DFT results

At the HSE06 level, PbCl2-type BaBrCl shows a volume of the unit cell of 380.6 Å³, a number of atoms in the cell of 12 and a volume per atom of 31.72 Å³.
According to rVV10, AtS (P-1) has a volume of the unit cell (4 atoms) of 152.7 Å³ and a volume per atom of 38.18 Å³.
At the HSE06 level, GaGe$_2$P (R3m) shows a volume of the unit cell (hexagonal axes, 12 atoms) of 260.4 Å³ and a volume per atom of 21.70 Å³.
According to PBEsol, intermetallic IrRu (Pmmn) has a volume of the unit cell of 54.75 Å³ and a number of formula units Z of 2.